Calculated properties

MACE-MPA-0 (machine-learned potential) predicts that Y2ScAlO6 in R-3 has a volume of the unit cell (hexagonal axes) of 350.7 Å³ and a number of atoms in the cell of 30.
GFN1-xTB (tight binding) gives SnSi11 in Cm a volume of the unit cell (Z = 2) of 543.1 Å³ and a volume per atom of 22.63 Å³.